Q: What does HSE06 give for LiLa2PtO6 (P21/c)?
A: The calculated smallest direct gap is 0.97 eV.